Computed values

According to r²SCAN, monoclinic Ba1 Ca2 F7 (space group #12) has a log moment slope with log volume of 0.15 and a hydrostatic bulk modulus of 65.4 GPa.
According to r2SCAN+rVV10, CaYRh (space group I4mm) has a log moment slope with log volume of -1.56 and a hydrostatic bulk modulus of 47.6 GPa.
At the r²SCAN level, cubic Fe2 Ge1 Mn1 (space group #216) shows a log moment slope with log volume of 0.71 and a hydrostatic bulk modulus of 138 GPa.
At the r²SCAN level, FeRu4Al5 (space group P4/mmm) shows a log moment slope with log volume of 0.98 and a hydrostatic bulk modulus of 196 GPa.
At the r²SCAN level, tetragonal Fe1 In1 Rh4 Zn2 (space group #123) shows a log moment slope with log volume of 0.52 and a hydrostatic bulk modulus of 193 GPa.
At the r²SCAN level, orthorhombic Al5 Fe2 La1 (space group #71) shows a log moment slope with log volume of 1.03 and a hydrostatic bulk modulus of 83.7 GPa.
At the r2SCAN+rVV10 level, orthorhombic Bi3 Y5 (space group #62) shows a log moment slope with log volume of 1.28 and a hydrostatic bulk modulus of 62.5 GPa.
At the r²SCAN level, cubic Cr1 W3 (space group #225) shows a log moment slope with log volume of 9.50 and a hydrostatic bulk modulus of 295 GPa.
According to r²SCAN, monoclinic Co1 In1 Nb1 S3 (space group #11) has a log moment slope with log volume of 1.03 and a hydrostatic bulk modulus of 28.8 GPa.
According to r²SCAN, Y5Mg4Ag (space group P4/mmm) has a log moment slope with log volume of 1.11 and a hydrostatic bulk modulus of 47.5 GPa.
At the r2SCAN+U level, titanite-type MnSi₂O₅ shows a log moment slope with log volume of 0.06 and a hydrostatic bulk modulus of 138 GPa.
According to r2SCAN+U, cubic La3 Mn4 O12 Sr1 (space group #229) has a log moment slope with log volume of 0.33 and a hydrostatic bulk modulus of 187 GPa.
According to r²SCAN, tetragonal O1 Pd1 Ti2 Zr1 (space group #140) has a log moment slope with log volume of 3.04 and a hydrostatic bulk modulus of 172 GPa.
According to r²SCAN, hexagonal Co1 La5 Pb3 (space group #193) has a log moment slope with log volume of 2.29 and a hydrostatic bulk modulus of 47.9 GPa.
At the r²SCAN level, orthorhombic Ga1 Mg1 Sc3 (space group #63) shows a log moment slope with log volume of -0.18 and a hydrostatic bulk modulus of 64.5 GPa.
At the r²SCAN level, tetragonal Mn1 Ni5 Te1 (space group #123) shows a log moment slope with log volume of 1.44 and a hydrostatic bulk modulus of 140 GPa.
At the r2SCAN+U level, rhombohedral Bi1 In2 Ni1 O6 (space group #146) shows a log moment slope with log volume of 0.23 and a hydrostatic bulk modulus of 154 GPa.
At the r²SCAN level, monoclinic C3 Cr2 Gd2 (space group #12) shows a log moment slope with log volume of 0.69 and a hydrostatic bulk modulus of 147 GPa.
According to r²SCAN, cubic Fe4 Nb1 Y1 (space group #216) has a log moment slope with log volume of 1.11 and a hydrostatic bulk modulus of 119 GPa.
According to r²SCAN, cubic Fe1 Ni2 S4 (space group #227) has a log moment slope with log volume of 1.10 and a hydrostatic bulk modulus of 88.1 GPa.
At the r²SCAN level, ThMn12-type ZrFe12 (space group I4/mmm) shows a log moment slope with log volume of 0.64 and a hydrostatic bulk modulus of 161 GPa.
At the r²SCAN level, monoclinic C3 S2 Sc6 (space group #12) shows a log moment slope with log volume of 1.28 and a hydrostatic bulk modulus of 109 GPa.
According to r2SCAN+U, rhombohedral Al1 Fe1 In2 O6 (space group #146) has a log moment slope with log volume of 0.02 and a hydrostatic bulk modulus of 183 GPa.
At the r²SCAN level, tetragonal Ga1 Nb14 V1 (space group #123) shows a log moment slope with log volume of 5.73 and a hydrostatic bulk modulus of 165 GPa.
At the r²SCAN level, V12IrSn3 (space group Pmmm) shows a log moment slope with log volume of 7.54 and a hydrostatic bulk modulus of 143 GPa.
According to r²SCAN, tetragonal Mn1 Pt2 Ti1 (space group #123) has a log moment slope with log volume of 0.93 and a hydrostatic bulk modulus of 194 GPa.
At the r²SCAN level, Cr23C6-type Fe₂₃B₆ (space group #225) shows a log moment slope with log volume of 0.75 and a hydrostatic bulk modulus of 187 GPa.
At the r²SCAN level, HfTi3Mn4 (space group P4/mmm) shows a log moment slope with log volume of 1.62.
At the r²SCAN level, Zr3Co2NiAl3 (space group P-62m) shows a log moment slope with log volume of 2.97 and a hydrostatic bulk modulus of 143 GPa.
According to r²SCAN, CeNiSn (space group P63/mmc) has a log moment slope with log volume of 1.09 and a hydrostatic bulk modulus of 63.9 GPa.
According to r2SCAN+rVV10, SrMnGe2S6 (space group C2/c) has a log moment slope with log volume of 0.03 and a hydrostatic bulk modulus of 31.7 GPa.
At the r²SCAN level, VNiPt4 (space group Cmmm) shows a log moment slope with log volume of 2.94 and a hydrostatic bulk modulus of 250 GPa.